Computed values

Within HSE06, migration of the N interstitial in zinc-blende BAs (q = +1) (remark: this method missed its lab check) is found to have an energy barrier for migration in three dimensions of 1.73 eV.

La$_{2}$ZnGa$_{3}$ (102) (space group No. 69) was studied in r2SCAN, where its vacuum work function equals 3.58 eV.

Sc$_{6}$Sb$_{2}$Te$_{3}$Se (space group No. 12) was studied in r2SCAN, where its interband ε$_{2}$ averaged over 800–2500 nm equals 15.

Cl on S's site in CaHfS3 (space group Pnma) (site 4c at 0.47 0.25 0.62, in the growth that favours it most) was studied in r2SCAN with HSE06 band edges, where its E$_{form}$ at the VBM (q = +1) equals -1.45 eV and its E$_{form}$ at the VBM (q = 0) equals 0.89 eV.

Cs$_{2}$LiF$_{3}$ (space group No. 12) was studied in r2SCAN, where its electric field gradient V$_{zz}$ at Li equals 0.074 ×10²¹ V/m², its quadrupole asymmetry parameter for lithium equals 0.36, its magnitude of the Li quadrupole coupling constant equals 0.071 MHz and its highest pure quadrupole resonance frequency of lithium equals 0.036 MHz.

Within SCAN+rVV10, Si$_{2}$Te (space group No. 63) is found to have a volume of 25.7 Å3/atom.

Within PBEsol, a 2D sheet of Hf$_{2}$TiS$_{2}$Se$_{4}$ is found to have a CBM depth below vacuum of 5.35 eV.

Within PBEsol, Ga substituting for Zn (next to 3 S and 1 Se) in Zn3S2Se (space group P63mc) (1 in 24) (remark: doubtful) is found to have a substitution energy of 1.35 eV.

Within r2SCAN, a neutral $\mathrm{O_{i}}$ center in MnSb$_{4}$Se$_{7}$ (space group No. 12) (36-atom cell, from the pure elements) (remark: not the ground state; doubtful) is found to have a formation energy of -0.98 eV.

Within r2SCAN, Ca$_{2}$MgPt$_{2}$ (space group No. 71) is found to have a real part of the dielectric constant at a wavelength of 633 nm of -2.9 and an Im(ε) at 633 nm of 10.

ZrNbAl (space group No. 139) was studied in r2SCAN, where its free-carrier plasma energy without interband screening equals 4.53 eV, its minimum unscreened ħω_p over polarizations equals 4.33 eV, its lowest plasmon energy ħω_pl equals 16.80 eV, its percentage of solar radiation absorbed by an opaque slab equals 42 %, its T$_{lum}$ (film thickness 10 nm) equals 25 % and its hyperbolic spectral bandwidth Δ(ħω) equals 0.00 eV.

Within HSE06, half-Heusler ScPtSb (space group No. 216) is found to have a computed E$_{g}$^dir of 1.40 eV.

a δ-Ni$_{2}$Si(101)/rhombohedral MoS$_{2}$(0001) stack was studied in r2SCAN+rVV10, where its shortest distance across the interface equals 2.13 Å and its potential step due to the interface dipole equals 0.06 eV.

Within r2SCAN, Si substituting for Ga in Ga2Te3 (space group I41md) (1 in 12) is found to have a lattice parameter a of 7.775 Å, a lattice parameter c of 11.79 Å, a mean distance between the dopant and its 4 nearest neighbours of 2.609 Å and a per-atom volume change ΔV/V$_{0}$ of -0.372 %.

Within mBEEF, KScSSe (space group No. 156) is found to have an enthalpy of formation of -1.78 eV atom⁻¹.

V$_{5}$Sn (space group No. 65) was studied in r2SCAN, where its Fermi-level DOS projected onto V 3d orbitals (per eV per V atom) equals 1.01, its Fermi-level DOS projected onto Sn 5s orbitals (per eV per Sn atom) equals 0.010 and its Fermi-level DOS projected onto Sn 5p orbitals (per eV per Sn atom) equals 0.091.

NbIn (space group R-3m) was studied in HSE06, where its mean density of states in a window of roughly ±0.4 eV centred on E$_{F}$ equals 0.548 states/eV per atom.

Within r2SCAN, Y4Cu3Sb8 (space group I-42m) is found to have an occupation n_4d per Y atom of 2.2, an yttrium 4d band centre (filled states only, Fermi level at zero) of -2.77 eV, an occupation n_3d per Cu atom of 9.7, a copper 3d band centre (filled states only, Fermi level at zero) of -3.42 eV, an occupation n_5s per Sb atom of 1.6 and an antimony 5s band centre (filled states only, Fermi level at zero) of -9.57 eV.

Gd3Si7 (space group Cmmm) was studied in HSE06, where its mean density of states in a window of roughly ±0.2 eV centred on E$_{F}$ equals 0.223 states/eV per atom, its spin polarisation of the electronic states near the Fermi level equals -15.32 % and its maximum local spin moment equals 7.098 μB.

ScMnRu$_{2}$C (space group No. 123) was studied in r2SCAN, where its occupation n_3d per Sc atom equals 1.7, its scandium 3d band centre (filled states only, Fermi level at zero) equals -2.24 eV, its occupation n_3d per Mn atom equals 5.6, its manganese 3d band centre (filled states only, Fermi level at zero) equals -2.59 eV, its occupation n_4d per Ru atom equals 7.2 and its ruthenium 4d band centre (filled states only, Fermi level at zero) equals -2.42 eV.

Within r2SCAN, ScPd$_{2}$Ag (space group No. 123) is found to have a magnitude of the Pd quadrupole coupling constant of 142 MHz, a highest pure quadrupole resonance frequency of palladium of 42.7 MHz, an electric field gradient V$_{zz}$ at Ag of -5.42 ×10²¹ V/m² and a quadrupole asymmetry parameter for silver of 0.00.

Within r2SCAN, CsBa(CO$_{3}$)F (space group No. 187) is found to have an electron DOS mass m$_{de}$ of 0.55 m0, a N$_{C}$ (300 K) of 1e+19 cm⁻³, an energy distance from the lowest conduction band to the next of 1.52 eV, a hole effective mass of 5.6 m0, an effective hole mass for density of states calculations of 9.1 m0 and a VB effective density of states at 300 K of 6.9e+20 cm⁻³.

ScInW2O8 (space group P-3m1) was studied in r2SCAN, where its computed widest band gap in the vicinity of the Fermi level equals 3.571 eV and its computed energy separation between the highest filled and lowest empty states equals 3.571 eV.

Within r2SCAN+rVV10, Ca$_{3}$CdZnAs$_{2}$S$_{2}$ (space group No. 166) is found to have a G of 39 GPa and a Young's modulus of 98 GPa.

Within HSE06, Cu3PSe3S (space group Cm) is found to have a net magnetization of 0.00 μB per atom.

YPu2F8 (space group C2/m) was studied in r2SCAN, where its volume equals 16.9 Å3/atom.

Within TM, InSb (space group No. 63) (+4.5% shear strain between [010] and [100]) (remark: doubtful: it relaxed to a cell whose proportions differ from the given one's by over 8%) is found to have a mean density of states in a window of roughly ±0.4 eV centred on E$_{F}$ of 0.379 states/eV per atom, an energy relative to the unstrained structure of 5.617 meV atom⁻¹ and a τ of 1.421 GPa.

Hf$_{26.8}$Zr$_{3.7}$Lu$_{3.4}$O$_{66.1}$ glass was studied in r2SCAN+rVV10 (remark: a learned potential made the glass), where its mass density ρ$_{m}$ equals 9.05 g/cm^3.

Within PBEsol, MnZnSi (space group No. 139) is found to have a mean density of states in a window of roughly ±0.2 eV centred on E$_{F}$ of 0.641 states/eV per atom, a spin polarisation of the electronic states near the Fermi level of -26.73 % and a maximum local spin moment of 0.372 μB.

Within r2SCAN, Sr$_{3}$Ni$_{4}$Sn$_{4}$ (space group No. 71) is found to have an absorption cross section per particle volume (C$_{abs}$/V) for a small sphere immersed in water, 400 to 700 nm of 30 μm²/μm³ and an absorption cross section per particle volume (C$_{abs}$/V) for a small sphere immersed in water, 700 to 1350 nm of 7.4 μm²/μm³.

Within HSE06+SOC, the AlAsSb (Sb fraction 0.5625)–InP heterointerface, strained to InP (001) is found to have a conduction-band offset (InP minus AlAs$_{0.4375}$Sb$_{0.5625}$) of -0.611 eV, a valence-band offset (AlAs$_{0.4375}$Sb$_{0.5625}$ minus InP) of 0.515 eV, a computed band gap E$_{g}$ of AlAs$_{0.4375}$Sb$_{0.5625}$ of 1.480 eV and a computed band gap E$_{g}$ of InP of 1.384 eV.

Within MACE-MPA-0 (machine-learned potential), FeCo (space group No. 38) is found to have an enthalpy of formation of 0.06 eV atom⁻¹.